DFT results

Task: estimate the r2SCAN result for Ca<sub>3</sub>Zr<sub>2</sub>NbN<sub>6</sub> [C2/m].
Answer: width of hyperbolic range 0.00 eV and mean interband ε2 from 800 to 2500 nm 0.62

Task: estimate the r2SCAN result for ScIn<sub>2</sub> [Cmmm].
Answer: width of hyperbolic range 0.00 eV and mean interband ε2 from 800 to 2500 nm 41